Simulation summary

At the EAM (force field) level, Ag4Al3 (R3) shows a shear modulus (Hill average) of 30.12 GPa, a Young's modulus (Hill average) of 82.66 GPa, an elastic constant C11 of 155.4 GPa, an elastic constant C12 of 87.88 GPa, an elastic constant C13 of 80.37 GPa and an elastic constant C33 of 161.6 GPa.

According to PBEsol, TaLaBa2O6 (C2/m, No. 12) has a lowest optical phonon at the zone centre (negative if imaginary) of 64.80 cm⁻¹, a mean electronic relative permittivity of 4.735 and a long-wavelength refractive index (mean over directions) of 2.176.

At the r2SCAN+rVV10 level, MgK2SiS4 (C2, No. 5) shows a calculated band gap of 3.8 eV.

At the r2SCAN+rVV10 level, TiPtYTe5 (C2/m, No. 12) (remark: the magnetic order is undecided) shows a magnetic moment of 0.0 μB/atom.

According to r2SCAN+rVV10, InYBa2Te5 (Cmc2_1, No. 36) has a bulk modulus of 33 GPa.

According to HSE06, FeBaF4 (Cmc2_1, No. 36) has a sizes of the largest moments within atomic spheres (Fe) of 3.43 μB. When it is measured, the ordered moment is 4.1 μB (for Fe, 4.2 K).

At the r2SCAN with HSE06 band edges level, a substitutional sodium impurity at the barium site (NaBa) in orthorhombic BaF2 (Pnma, No. 62) (in the growth environment that most promotes this defect) (remark: further charges may be stable) shows a formation energy with Fermi level at valence band top (charge +1) of 1.14 eV and a formation energy with Fermi level at valence band top (charge -1) of 2.90 eV.

According to r2SCAN, SrCaCl4 (Cmmm) has a hole mass (harmonic mean over directions) of 2.401 m_e.

At the LDA level, NbVMo2 (Fm-3m) shows a density of states within about 0.2 eV of the Fermi level of 0.651 states/eV per atom, a mean Fermi velocity of 7.022 10⁵ m/s, a shear modulus (Hill average) of 86.65 GPa, a Young's modulus (Hill average) of 232.6 GPa, an elastic constant C11 of 419.2 GPa and an elastic constant C12 of 158.1 GPa.

According to r2SCAN+rVV10 shifted to the HSE06 gap, SnHgNa2Se4 (I-4, No. 82) has a refractive index at long wavelengths of 2.37, an electronic permittivity of 5.63, a refractive index at 589 nm of 2.68, a birefringence at long wavelengths of 0.079, a birefringence at 589 nm of 0.010 and an onset of direct absorption at 1 per μm of 2.02 eV.

At the r2SCAN level, Cd2BiAgS4 (Cmmm, No. 65) shows a formation energy of -0.5 eV/atom.

According to PBEsol, Al2Co3W (P4/mmm, No. 123) has a lowest optical phonon at the zone centre (negative if imaginary) of 125.8 cm⁻¹.

According to PBEsol, SnSi9 (R3m) (on the lattice of GeSi9) has a density of states within about 0.2 eV of the Fermi level of 0.097 states/eV per atom.

According to HSE06, Al2Pt4TiY (P-6m2, No. 187) (remark: doubtful: it includes the strain energy of another functional's geometry) has a formation energy of -1.2 eV/atom.

According to r2SCAN+rVV10, the bcc Na(100)/cubic PbSe(100) interface has a shortest distance across of 2.79 Å.

According to r2SCAN, Mg5Sc6Ge (Cmmm, No. 65) has an elastic constant (C11) of 121 GPa, an elastic constant (C12) of 0.1 GPa, an elastic constant (C13) of 48.1 GPa, an elastic constant (C22) of 117 GPa, an elastic constant (C23) of 48.1 GPa and an elastic constant (C33) of 75.3 GPa.

At the r2SCAN+rVV10 level, the tetragonal RuIn3(100)/tetragonal TeO2(110) interface shows a work of separation of 1.84 J/m², a shortest distance across of 2.02 Å and an interface dipole of -0.97 eV.

At the r2SCAN+rVV10 level, the hexagonal Zn(0001)/tetragonal CuGaSe2(101) interface (remark: this method failed a lab check: work of separation) shows a work of separation of 0.65 J/m².

According to r2SCAN+U+rVV10, CuMgTeSe3O10 (P-1) has an exfoliation energy of 28.9 meV/Å² and an exfoliation energy without the dispersion term of 12.6 meV/Å².

At the r2SCAN with spin–orbit coupling level, positive charge carriers (holes) in Sc2Se3 (Fddd, No. 70) (remark: The undoped crystal's own electrons and holes change the coefficient by 10 μV/K or more up to 10¹⁸ per cm³ at 900 K, and the second set's often at heavier doping and lower temperature too. Those values hang on the gap, and on giving electrons and holes the same relaxation time. r2SCAN usually makes a gap too narrow. HSE06 gives these bands a gap of 1.30 eV) shows a highest power factor over relaxation time (300 K) of 4.9 ×10¹⁰ W/(m K² s), a highest power factor over relaxation time (600 K) of 13 ×10¹⁰ W/(m K² s) and a highest power factor over relaxation time (900 K) of 22 ×10¹⁰ W/(m K² s).

At the r2SCAN level, In2CuRh4Mn (P4/mmm, No. 123) shows an electrons per atom (filled shells, In 5s) of 1.1, a band centre from the Fermi level (filled shells, In 5s) of -6.32 eV, an electrons per atom (filled shells, In 5p) of 2.2 and a band centre from the Fermi level (filled shells, In 5p) of -3.48 eV.

At the r2SCAN+rVV10 level, U2MnRb2Se6 (C2/m, No. 12) shows a plasma frequency of 0.52 eV, a rms Fermi velocity of 1.21 ×10⁵ m/s, a resistivity times mean free path of 235 ×10⁻¹⁶ Ω m², a lowest plasma frequency of 0.03 eV, a highest plasma frequency of 0.83 eV and a resistivity times mean free path along best axis of 94.4 ×10⁻¹⁶ Ω m².

According to r2SCAN, HfScCS (P-3m1, No. 164) has a permittivity at 633 nm (ε1) of 7.3 and a permittivity at 633 nm (ε2) of 7.5.

According to r2SCAN, Ag6Cl5F (C2/m, No. 12) has a distance to the next valence band of 0.04 eV.

At the r2SCAN+rVV10 level, SnTi5Ag12S18 (P3, No. 143) shows a bulk modulus of 77 GPa.

According to r2SCAN, SnNa8P4 (Fd-3m, No. 227) has a formation energy of -0.5 eV/atom.

At the MACE-MPA-0 (machine-learned potential) level, 4H-Ag (P63/mmc) (remark: without LO-TO splitting) shows a highest zone-center phonon of 146 cm-1.

At the r2SCAN level, AlMg2Ca3 (P4/mmm, No. 123) shows a volume of 29 Å³/atom.

At the r2SCAN level, DyS2 (P4/nmm) shows an interband ε2 (0.5 eV) of 4.6, an interband ε2 (0.75 eV) of 1.3, an interband ε2 (1 eV) of 0.70, an interband ε2 (1.25 eV) of 0.71, an interband ε2 (1.5 eV) of 0.81 and an interband ε2 (2 eV) of 0.92.

According to r2SCAN, Ni5Ir (P-62m) has a highest phonon frequency of 286 cm-1, a mean phonon frequency of 188 cm-1, a Debye temperature of the mean phonon frequency of 361 K, a widest phonon gap of 0 cm-1, a zero point energy of 35.0 meV/atom and an isochoric specific heat at 298 K of 0.286 J/(g K).

According to PET-MAD-S 1.6 (machine-learned potential), Cu2GeSSe2 (Imm2, No. 44) has a volume of 20 Å³/atom.

At the r2SCAN level, Ga2Mg3Y (P-62m, No. 189) shows a density of 3.98 g/cm³, an energy above competing phases of 15 meV/atom, a cohesive energy of 2.86 eV/atom and a states at Fermi level of 0.31 per eV per atom.